{"compound": "Ti₄O (titanium oxide)", "space_group": "Pmmm, orthorhombic", "method": "r2SCAN", "imaginary part of the dielectric constant due to interband transitions at 3 eV": 17, "imaginary part of the dielectric constant due to interband transitions at 5 eV": 7.3}
{"compound": "intermetallic TiNbRu", "space_group": "I4mm, tetragonal", "method": "PET-MAD-S 1.6 (machine-learned potential)", "lowest ω_opt(Γ) (< 0 if imaginary) [cm^-1]": 171.9}
{"compound": "CaTi2O5", "space_group": "C2", "system": "holes", "method": "HSE06 with spin–orbit coupling", "remark": "The holes are so heavy that they may hop rather than move in bands, which the calculation assumes", "thermopower S with 1e+18 carriers/cm³ at 600 K [μV K⁻¹]": 743, "thermopower S with 1e+19 carriers/cm³ at 600 K [μV K⁻¹]": 545, "thermopower S with 1e+20 carriers/cm³ at 600 K [μV K⁻¹]": 346, "thermopower S with 1e+21 carriers/cm³ at 600 K [μV K⁻¹]": 139}
{"compound": "ordered Si₀.₅Ge₀.₄Sn₀.₁", "space_group": "Imm2, orthorhombic", "system": "-1.2% axial strain in the [001] direction", "method": "PBEsol", "cell volume per atom [Å³ per atom]": 22.2}
{"compound": "Er4Si2O7S3", "space_group": "I41/amd", "method": "r2SCAN", "Si-site Vzz [×10²¹ V/m²]": 2.78, "EFG asymmetry parameter η at the Si site": 0.94}
{"compound": "Tl₃Sr₂USe₆ (thallium strontium uranium selenide)", "space_group": "C2/m, monoclinic", "method": "r²SCAN+rVV10", "bulk-to-shear modulus ratio": 1.85, "longitudinal speed of sound [km s⁻¹]": 3.04, "vt [km s⁻¹]": 1.70, "average elastic wave velocity vm [km s⁻¹]": 1.90, "Debye temperature [K]": 180, "theoretical minimum κL [W/mK]": 0.37}
{"compound": "InₓAl₁₋ₓAs (x = 0.25)/In₀.₈₁₂₅Al₀.₁₈₇₅As₀.₇₅P₀.₂₅ heterostructure, coherently strained to (001)-oriented InP", "method": "HSE06 with spin–orbit coupling", "conduction band offset (In₀.₈₁₂₅Al₀.₁₈₇₅As₀.₇₅P₀.₂₅ relative to In₀.₂₅Al₀.₇₅As) [eV]": -0.609, "valence band offset (In₀.₂₅Al₀.₇₅As relative to In₀.₈₁₂₅Al₀.₁₈₇₅As₀.₇₅P₀.₂₅) [eV]": -0.158, "computed energy gap of In₀.₂₅Al₀.₇₅As [eV]": 1.753, "computed energy gap of In₀.₈₁₂₅Al₀.₁₈₇₅As₀.₇₅P₀.₂₅ [eV]": 0.986}
{"compound": "Mg₂TaVO₆ (magnesium tantalum vanadium oxide)", "space_group": "P2₁/m, monoclinic", "method": "r²SCAN+U", "abs(m_spin) on V (SOC) [μB]": 1.52}
{"compound": "fresnoite-type Rb₂V₃O₈", "method": "r²SCAN+rVV10", "bulk modulus B [GPa]": 44}
{"compound": "Rb₂Sb₂OF₁₀", "space_group": "P2₁/c, monoclinic", "method": "r²SCAN shifted to the HSE06 gap", "long-wavelength index of refraction": 1.45, "electronic contribution to the dielectric constant": 2.10, "589 nm refractive index": 1.46, "zero-frequency electronic birefringence Δn(0)": 0.009, "Δn(589 nm)": 0.010, "Abbe number": 80}
{"compound": "ordered Sr₀.₅Ca₀.₅ZnF₄(101)", "space_group": "I4̄, tetragonal", "system": "terminated by F over Zn, from the bulk band edges", "method": "HSE06", "CBM depth below vacuum [eV]": 2.27}
{"compound": "alpha-cristobalite GeO2", "space_group": "P41212", "system": "-1.5% biaxial strain in the (100) plane", "method": "revM06", "computed minimum direct energy gap [eV]": 7.640, "lab value": "unstrained GeO2 (rutile, P42/mnm): band gap 4.68 eV"}
{"compound": "non-crystalline InGeTe (atomic ratio In:Ge:Te = 16:12:72)", "method": "r²SCAN+rVV10", "remark": "a learned potential made the glass", "density [g/cm3]": 5.636, "Young's modulus (Y) [GPa]": 21.808, "average coordination number Z": 2.920, "average bond distance [angstrom]": 2.804, "formation energy per atom [eV/atom]": -0.078}
{"compound": "Rb₂SiAs₂(010)", "space_group": "Ibam, orthorhombic", "system": "terminated by Rb over As, from the bulk band edges", "method": "HSE06", "CBM depth below vacuum [eV]": 0.86}
{"compound": "Na₂SrWF₈ (sodium strontium tungsten fluoride)", "space_group": "Pmmm, orthorhombic", "method": "r²SCAN+U", "minimum W–F interatomic distance [angstrom]": 2.04, "minimum Na–F interatomic distance [angstrom]": 2.28, "minimum Sr–F interatomic distance [angstrom]": 2.36}
{"compound": "BaCaPtSi₃ (barium calcium platinum silicide)", "space_group": "Fmmm, orthorhombic", "method": "r2SCAN", "orbital-resolved DOS at EF for Ba 5d (eV⁻¹ per Ba atom)": 0.45, "orbital-resolved DOS at EF for Ca 3d (eV⁻¹ per Ca atom)": 0.33, "orbital-resolved DOS at EF for Pt 5d (eV⁻¹ per Pt atom)": 0.28, "orbital-resolved DOS at EF for Si 3p (eV⁻¹ per Si atom)": 0.44}
{"compound": "LaCd₃As₃ (lanthanum cadmium arsenide)", "space_group": "P6₃/mmc, hexagonal", "method": "r²SCAN+rVV10", "cell volume per atom [Å³ per atom]": 26.1}
{"compound": "intermetallic La₃Pt₄Zn₄", "space_group": "Immm, orthorhombic", "method": "r2SCAN", "average Bader charge of La [e]": 1.58, "average Bader charge of Pt [e]": -1.39, "average Bader charge of Zn [e]": 0.20}
{"compound": "Fe₃(SO₄)₄·14H₂O", "space_group": "P1̄, triclinic", "method": "r²SCAN+U+rVV10", "spontaneous magnetization [T]": 0.28}
{"compound": "Tm₃InN (thulium indium nitride)", "space_group": "Pm3̄m, cubic", "method": "r²SCAN+rVV10", "density [g/cm3]": 10.28, "E_hull (compound itself excluded from the hull) [meV atom⁻¹]": -90, "Fermi-level density of states [per eV per atom]": 0.36}
{"compound": "intermetallic Ca₅Pt₂Au₂", "space_group": "Cmce, orthorhombic", "method": "r2SCAN", "ρλ along the worst axis [×10⁻¹⁶ Ω m²]": 28.2}
{"compound": "Rb₂Nb₃Cl₉ (rubidium niobium chloride)", "space_group": "C2/m, monoclinic", "system": "T/K = 600", "method": "r²SCAN+rVV10", "lattice thermal conductivity (κl) along [100] [W/mK]": 0.38, "κL,b [W/mK]": 0.27, "κL along c [W/mK]": 0.34}
{"compound": "intermetallic Sc₃ZrGa₁₂", "space_group": "P4/mmm, tetragonal", "method": "r2SCAN", "imaginary part of the dielectric constant due to interband transitions at 3 eV": 16, "imaginary part of the dielectric constant due to interband transitions at 5 eV": 11}
{"compound": "non-crystalline Al₂HfO₅", "system": "Bᵢ center, site average", "method": "HSE06", "remark": "this method missed its lab check; a learned potential made the glass", "vertical transition level (+2 → +3) relative to the valence band maximum [eV]": 1.64, "unrelaxed charge transition level, energy below E_CBM, +2 → +3 in the +2 geometry [eV]": 4.04, "vertical transition level (+2 → +1) relative to the valence band maximum [eV]": 5.37, "unrelaxed charge transition level, energy below E_CBM, +2 → +1 in the +2 geometry [eV]": 0.30, "vertical transition level (+1 → +2) relative to the valence band maximum [eV]": 0.88, "unrelaxed charge transition level, energy below E_CBM, +1 → +2 in the +1 geometry [eV]": 4.85}